At the DFT-r2SCAN level, Zr2InN (space group Cmcm) shows a minimum zirconium–nitrogen bond distance d_min of 2.24 Å and an In–In nearest-neighbor distance of 2.87 Å. At the DFT-r2SCAN level, CaZrP (space group P4/nmm) shows a minimum zirconium–phosphorus bond distance d_min of 2.84 Å and a minimum calcium–phosphorus bond distance d_min of 3.03 Å. At the DFT-r2SCAN level, Ca2Pt6B (space group Fm-3m, no. 225) shows a minimum platinum–boron bond distance d_min of 2.14 Å and a minimum calcium–platinum bond distance d_min of 2.94 Å. According to DFT-r2SCAN, Zr4MoRu3 (space group P4/mmm, no. 123) has a minimum zirconium–ruthenium bond distance d_min of 2.80 Å and a minimum zirconium–molybdenum bond distance d_min of 2.86 Å. According to DFT-r2SCAN, BaSrZr2O6 (space group P4/mmm, no. 123) has a minimum zirconium–oxygen bond distance d_min of 2.06 Å, a minimum strontium–oxygen bond distance d_min of 2.91 Å and a minimum barium–oxygen bond distance d_min of 2.95 Å. According to DFT-r2SCAN, PbBi2MgO6 (space group R3, no. 146) has a minimum magnesium–oxygen bond distance d_min of 2.07 Å, a minimum lead–oxygen bond distance d_min of 2.13 Å and a minimum bismuth–oxygen bond distance d_min of 2.26 Å. According to DFT-r2SCAN, titanium(III) phosphide (space group P63/mmc, no. 194) has a minimum titanium–phosphorus bond distance d_min of 2.51 Å. At the r²SCAN+rVV10 level, FrCmS2 (space group R-3m, no. 166) shows a closest curium–sulfur separation of 2.83 Å and a minimum francium–sulfur bond distance d_min of 3.55 Å. According to DFT-r2SCAN, Ni7SbAs2 (space group I4/mmm, no. 139) has a minimum nickel–arsenic bond distance d_min of 2.32 Å, a Ni–Ni nearest-neighbor distance of 2.60 Å and a minimum nickel–antimony bond distance d_min of 2.60 Å. According to r²SCAN+U, NaNpO3 (space group Cc, no. 9) has a minimum neptunium–oxygen bond distance d_min of 2.01 Å and a minimum sodium–oxygen bond distance d_min of 2.35 Å. At the r²SCAN+rVV10 level, Na2CuHgCl6 (space group P1, no. 1) shows a minimum copper–chlorine bond distance d_min of 2.28 Å, a minimum mercury–chlorine bond distance d_min of 2.38 Å and a minimum sodium–chlorine bond distance d_min of 2.68 Å. At the DFT-r2SCAN level, BaPd12B6 (space group R-3m) shows a minimum palladium–boron bond distance d_min of 2.18 Å and a minimum barium–palladium bond distance d_min of 3.45 Å. At the DFT-r2SCAN level, Zr3Rh2AuAl3 (space group P-62m, no. 189) shows a minimum gold–aluminum bond distance d_min of 2.62 Å, a minimum rhodium–aluminum bond distance d_min of 2.69 Å and a minimum zirconium–rhodium bond distance d_min of 2.81 Å. At the DFT-r2SCAN level, Ca6Si5N2 (space group Pmmn) shows a minimum silicon–nitrogen bond distance d_min of 1.74 Å, a minimum calcium–nitrogen bond distance d_min of 2.29 Å, a Si–Si nearest-neighbor distance of 2.39 Å and a minimum calcium–silicon bond distance d_min of 2.90 Å. At the r²SCAN+rVV10 level, Mg(IO3)Cl (space group Cmce) shows a minimum iodine–oxygen bond distance d_min of 1.83 Å, a minimum magnesium–oxygen bond distance d_min of 2.07 Å and a minimum magnesium–chlorine bond distance d_min of 2.49 Å. According to DFT-r2SCAN, FeNi2Rh5 (space group I4/mmm, no. 139) has a minimum nickel–rhodium bond distance d_min of 2.58 Å and a minimum iron–rhodium bond distance d_min of 2.65 Å.